At the r²SCAN+rVV10 level, Rb2B2S7 in C2/c, no. 15 shows an energy separation between the two highest valence bands of 0.00 eV.